DFT results

At the r²SCAN+rVV10 level, tetragonal strontium zirconium platinum antimonide (Sr$_{2}$ZrPt$_{3}$Sb$_{4}$) [No. 115] (-1.2% biaxial strain in the (001) plane) shows a computed band gap of 0.00 eV.
At the DFT (PBEsol) level, CeFe2P2 [I4/mmm] shows a formation energy of -1.08 eV per atom.
According to HSE06 hybrid DFT, C36H42Cr [C2] has a computed band gap of 2.96 eV.
At the GAM level, orthorhombic sodium aluminum hydride (NaAlH$_{4}$) [No. 63] (remark: doubtful) shows a hole mass (harmonic mean over directions) of 1.687 m_e.
At the HSE06+SOC level, the Si–Si$_{0.875}$Ge$_{0.125}$ heterointerface on Si(001) shows an electron barrier from the first layer into the second of 0.032 eV, a hole barrier from the first layer into the second of -0.133 eV, a computed first layer's gap of 1.123 eV and a computed second layer's gap of 1.022 eV.
At the r²SCAN+rVV10 level, La5AuSe4 [Immm] shows a plasma frequency of 2.36 eV, a rms Fermi velocity of 3.04 ×10⁵ m/s, a resistivity times mean free path of 30.1 ×10⁻¹⁶ Ω m², a lowest plasma frequency of 1.79 eV, a highest plasma frequency of 2.93 eV and a resistivity times mean free path along best axis of 19.4 ×10⁻¹⁶ Ω m².
At the HSE06+SOC level, GaAs/In0.0625Al0.3125Ga0.625As0.875P0.125 on GaAs(001) shows an electron barrier from the first layer into the second of 0.245 eV, a hole barrier from the first layer into the second of 0.218 eV, a computed first layer's gap of 1.304 eV and a computed second layer's gap of 1.767 eV.
According to PET-OMat-S (machine-learned potential), Al4TeS5 [Imm2] has a volume of 25.4 Å³ per atom.
At the r2SCAN meta-GGA level, monoclinic HoSeO$_{3}$F [No. 14] shows an elastic constant (C44) of 45.5 GPa, an elastic constant (C55) of 34.9 GPa, an elastic constant (C66) of 44.9 GPa, an elastic constant (C15) of -7.8 GPa, an elastic constant (C25) of -13.4 GPa and an elastic constant (C35) of -12.6 GPa.
According to r2SCAN meta-GGA, monoclinic strontium lanthanum bismuth oxide (Sr$_{2}$LaBiO$_{6}$) [No. 12] has an elastic constant (C11) of 193 GPa, an elastic constant (C12) of 57.8 GPa, an elastic constant (C13) of 94.8 GPa, an elastic constant (C22) of 182 GPa, an elastic constant (C23) of 95.8 GPa and an elastic constant (C33) of 196 GPa.
At the r2SCAN meta-GGA level, Sr3PbS [Cmcm] (remark: the magnetic order is undecided) shows a magnetic moment of 0.10 μB per atom.
At the r2SCAN meta-GGA level, a (110) slab of orthorhombic GaAsO$_{4}$ [No. 20] (top layer GaO, then O, from the bulk band edges) shows a surface ionization energy of 9.12 eV.
At the r2SCAN meta-GGA level, orthorhombic calcium nickel carbide (CaNiC$_{2}$) [No. 38] shows a shear modulus of 79.9 GPa, a Young's modulus of 196 GPa, a Poisson ratio of 0.23, a density of 4.10 g/cm³, a hydrostatic bulk modulus of 111 GPa and a universal anisotropy index of 0.97.
According to r2SCAN meta-GGA, hexagonal Ca-Zn-Al compound Ca$_{2}$Zn$_{3}$Al$_{6}$ [No. 189] has a states at the Fermi level of 0.31 per eV per atom.
According to r2SCAN meta-GGA, orthorhombic Pt-Au-Zn compound Pt$_{2}$AuZn$_{8}$ [No. 71] has a volume of 15.0 Å³ per atom.
At the r²SCAN+rVV10 level, trigonal potassium neptunium bromide (K$_{2}$NpBr$_{6}$) [No. 162] shows an energy above hull of 50 meV/atom, a cohesive energy of 3.54 eV/atom, a density of 3.80 g/cm³ and a formation energy with spin-orbit coupling of -1.792 eV/atom.
According to r²SCAN with HSE06 band edges, Ho on Ag's site in Ag2BeGeSe4 [I-4] (site 2c at 0 0.5 0.25, in the growth that favours it most) (remark: further charges may be stable) has a formation energy with Fermi level in mid gap of 2.11 eV.
According to r2SCAN meta-GGA, orthorhombic Hf-Ta-Nb compound HfTaNb$_{6}$ [No. 38] has a shear modulus of 35.4 GPa, a Young's modulus of 99.1 GPa, a Poisson ratio of 0.40, a density of 10.3 g/cm³, a hydrostatic bulk modulus of 166 GPa and a universal anisotropy index of 0.63.
At the r2SCAN meta-GGA level, tetragonal Ti-Ni-Ru compound Ti$_{3}$NiRu$_{2}$ [No. 123] shows a states at the Fermi level per eV per atom of its element (Ti 3d) of 0.54, a states at the Fermi level per eV per atom of its element (Ni 3d) of 0.31 and a states at the Fermi level per eV per atom of its element (Ru 4d) of 0.15.
According to r²SCAN with hybrid band edges, the a-Hf$_{0.6}$B$_{0.4}$O$_{1.8}$/InGaAs$_{2}$ insulator-semiconductor interface (remark: a learned potential made the glass; this method failed its lab check) has an electron barrier of 3.467 eV and a hole barrier of 3.024 eV.
At the DFT (PBEsol) level, tetragonal Zr-V-In compound Zr$_{2}$VIn [No. 123] shows an elastic Debye temperature of 277.0 K.
According to DFT (PBEsol), tetragonal Rh-Co-Ir-Al compound RhCo$_{2}$Ir$_{2}$Al$_{5}$ [No. 123] (on the lattice of RhCo2Ni2Al5) has an elastic constant C13 of 190.6 GPa, an elastic constant C33 of 425.7 GPa, an elastic constant C44 of 164.8 GPa, a largest spin moment on one atom of 0.215 μB, a Poisson's ratio (Hill average) of 0.273 and a longitudinal speed of sound in a polycrystal of 6.738 km/s.
According to r²SCAN+U and HSE06, tetragonal magnesium vanadium oxide (Mg$_{4}$VO$_{5}$) [No. 87] has a static dielectric constant of 9.5.
At the r²SCAN+U and HSE06 level, rhombohedral nickel tin oxide (NiSnO$_{3}$) [No. 161] shows a largest longitudinal e of 0.53 C/m², a largest longitudinal d of 2.5 pC/N, a largest shear d of 3.3 pC/N, a size of hydrostatic d of 1.2 pC/N, a largest longitudinal g of 24.3 mV m/N and a largest thickness coupling k2 of 1.0 %.